{"formula": "Tb2OsB6", "sg": "Pbam", "xc": "r2SCAN meta-GGA", "absorption of a small sphere in water (400 to 700 nm) [μm²/μm³]": 9.6, "absorption of a small sphere in water (700 to 1350 nm) [μm²/μm³]": 3.2}
{"formula": "B1 MgO(100)/cubic BaSnO₃(100) heterojunction", "xc": "r2SCAN+rVV10 with HSE06 band edges", "valence offset (film less substrate) [eV]": 0.16, "conduction offset (film less substrate) [eV]": 4.27}
{"formula": "BaAgCuF₆", "sg": "No. 149", "xc": "r2SCAN meta-GGA", "site moments (Ag) [μB]": 0.16, "site moments (Cu) [μB]": 1.15, "site moments (F) [μB]": 0.11}
{"formula": "Mn₂FeAlC", "sg": "No. 123", "xc": "r2SCAN meta-GGA", "field gradient Vzz (Mn) [×10²¹ V/m²]": -9.70, "field gradient's asymmetry (Mn)": 0.06, "quadrupole coupling size (Mn) [MHz]": 77.4, "highest NQR line (Mn) [MHz]": 23.2, "field gradient Vzz (Fe) [×10²¹ V/m²]": -7.61, "field gradient's asymmetry (Fe)": 0.13}
{"formula": "Ti₂C (dititanium carbide)", "sg": "No. 136", "case": "partner: MgO(001), face: (1 1 1)", "xc": "r2SCAN+rVV10", "work of adhesion to MgO(001) by r2SCAN+rVV10 [J/m²]": 1.91}
{"formula": "Cr₃Rh", "sg": "No. 223", "xc": "r2SCAN meta-GGA", "rms displacement along one axis at 298 K (Cr) [Å]": 0.071, "rms displacement along one axis at 298 K (Rh) [Å]": 0.067}
{"formula": "Cu₃InO₆", "sg": "No. 65", "xc": "HSE06 hybrid DFT", "computed least direct gap [eV]": 1.89}
{"formula": "Ag₂CdGeTe₂Se₂", "sg": "No. 5", "xc": "r2SCAN+rVV10 and r2SCAN", "remark": "signs depend on the cell's orientation", "piezoelectric strain coefficient (d14) [pC/N]": -4.8, "piezoelectric strain coefficient (d16) [pC/N]": 8.7, "piezoelectric strain coefficient (d21) [pC/N]": 6.0, "piezoelectric strain coefficient (d22) [pC/N]": 1.9, "piezoelectric strain coefficient (d23) [pC/N]": -6.1, "piezoelectric strain coefficient (d25) [pC/N]": -1.2}
{"formula": "ScGeSbS4", "sg": "R3m", "xc": "r2SCAN+rVV10", "lowest optical phonon at the zone centre (negative if imaginary) [cm⁻¹]": 38.91}
{"formula": "SrLa₃Ru", "sg": "No. 65", "case": "99Ru Mössbauer spectrum", "xc": "r2SCAN meta-GGA", "isomer shift against Ru metal (Ru) [mm/s]": 0.31, "quadrupole coupling (Ru) [mm/s]": 0.09, "field gradient Vzz (Ru) [×10²¹ V/m²]": 1.16, "field gradient's asymmetry (Ru)": 0.17}
{"formula": "Ti₂Ta₄Nb(010) surface", "sg": "No. 2", "case": "6.1-Å-thick slab", "xc": "r2SCAN meta-GGA", "work function [eV]": 4.0}
{"formula": "Sr2Ir3O9", "sg": "I23", "xc": "r2SCAN meta-GGA", "states at the Fermi level per eV per atom of its element (Sr 4d)": 0.016, "states at the Fermi level per eV per atom of its element (Ir 5d)": 0.31, "states at the Fermi level per eV per atom of its element (O 2p)": 0.086}
{"formula": "Sr₂PtO₄", "sg": "No. 55", "xc": "r2SCAN meta-GGA", "distance to the next valence band [eV]": 0.28}
{"formula": "Ga₂AlB₂N₅", "sg": "No. 160", "xc": "SCAN", "volume [Å³/atom]": 9}
{"formula": "Li₃YS₃", "sg": "No. 148", "xc": "r2SCAN shifted to the HSE06 gap", "refractive index at 589 nm (across c)": 2.18, "refractive index at 589 nm (along c)": 2.21}
{"formula": "Ti2Nb5", "sg": "R-3m", "xc": "GGA-PBEsol", "bulk modulus [GPa]": 162}